First-principles data

HfCo2Si2 (space group I4/mmm), (101) surface, ending in half a plane of Hf over Co; r2SCAN; work function φ 4.01 eV
(001)-oriented monoclinic U2Pt3Al surface (space group C2/m, #12); r2SCAN; work function φ 3.56 eV
(105)-oriented tetragonal Fe2Co3 surface (space group I4/mmm, #139); r2SCAN; work function φ 4.88 eV
(001)-oriented orthorhombic Mo2CoB2 surface (space group Immm, #71), top layer CoB2, then Mo; r2SCAN; work function φ 5.10 eV
(013)-oriented orthorhombic ordered Ni2Ge0.5Si0.5 surface (space group Pnma, #62), spin-restricted; r2SCAN; work function φ 4.60 eV
(110)-oriented orthorhombic Sr6Pt(CN2)2N3 surface (space group P21212, #18), top layer 2 Sr, then N, C, Sr, N, 2 N, N, Sr, C, N, 2 Sr, Sr, N, Sr, N and 2 N; r2SCAN; work function φ 2.46 eV
(10-10)-oriented hexagonal U2Ir3Zn surface (space group P63/mmc, #194); r2SCAN; work function φ 4.17 eV
(10-10)-oriented trigonal PtAgBi2 surface (space group P-3m1, #164), thickness t = 7.7 Å; HSE12 (remark: doubtful); work function φ 4.27 eV
(10-10)-oriented trigonal Pt2AuSn6 surface (space group P-31m, #162), thickness t = 11.5 Å; LDA (remark: doubtful); work function φ 4.61 eV
(130)-oriented orthorhombic Ti3SiN surface (space group Cmcm, #63); r2SCAN; work function φ 4.05 eV
(110)-oriented tetragonal Y2CoAg surface (space group P4/mmm, #123), thickness t = 9.5 Å; HSE06 (remark: doubtful); work function φ 3.12 eV
Cu2InSn (space group Pmmn), (001) surface, 21.3 Å film; SOGGA; work function φ 3.92 eV
(105)-oriented tetragonal ordered TiIn0.8Al0.2 surface (space group P4/mmm, #123); PBEsol; work function φ 4.35 eV
Ta6MoPt (space group I4/mmm), (001) surface, ending in 2 Ta over 2 Ta and 2 Ta; r2SCAN; work function φ 3.88 eV
(10-10)-oriented C40 tantalum disilicide surface, top layer Ta, then 2 Si; r2SCAN; work function φ 3.78 eV [measured: TaSi2 (P6222): work function = 4.71 eV (298 K)]
(001)-oriented C54-titanium disilicide surface; r2SCAN; work function φ 3.61 eV [measured: TiSi2 (Fddd): work function = 4.1 eV]
(110)-oriented monoclinic Zr2Ti3Ni2 surface (space group C2/m, #12), thickness t = 14.3 Å; PBEsol; work function φ 3.93 eV
(210)-oriented tetragonal Li2Ge3B12 surface (space group P42/mmc, #131); r2SCAN; work function φ 3.93 eV
Hf3ZrC2Sn2 (space group P3m1), (11-20) surface, 6.6 Å film; HSE06; work function φ 3.43 eV
(11-20)-oriented rhombohedral Be6NiZn surface (space group R-3m, #166), thickness t = 9.2 Å; r2SCAN; work function φ 5.07 eV
Y8GeP3S4 (space group R-3m), (0001) surface, ending in 4 S over 4 Y; r2SCAN; work function φ 6.96 eV
(100)-oriented tetragonal TiV3 surface (space group P4/nmm, #129), thickness t = 8.9 Å; r2SCAN; work function φ 3.55 eV
TiZnGa (space group P-6m2), (11-20) surface, 4.2 Å film; HSE06; work function φ 4.72 eV
ScAgZnAl (space group F-43m), (110) surface, 6.8 Å film; r²SCAN+SOC; work function φ 4.19 eV
(012)-oriented orthorhombic TiTaSi surface (space group Fddd, #70); r2SCAN; work function φ 4.09 eV
Y2Al2Ge3 (space group C2/m), (20-1) surface; r2SCAN; work function φ 4.05 eV
MnP-type FeAs (space group Pnma), (001) surface, 5.9 Å film; BEEF-vdW (remark: not the ground state); work function φ 5.10 eV
(001)-oriented orthorhombic WPt2 surface (space group Immm, #71), top layer Pt, then W; r2SCAN; work function φ 5.52 eV
(11-23)-oriented rhombohedral Ta2MnAl3 surface (space group R-3m, #166); r2SCAN; work function φ 4.36 eV
(100)-oriented cubic ZnMn2Se4 surface (space group Fd-3m, #227), top layer Zn, then 2 Se; r2SCAN; work function φ 5.45 eV
PbTe3 (space group P4/nmm), (100) surface, 13.4 Å film; r²SCAN+rVV10 (remark: doubtful); work function φ 4.55 eV
(100)-oriented tetragonal SrTaIr2Al surface (space group I-4m2, #119), thickness t = 6.3 Å; mTASK; work function φ 3.22 eV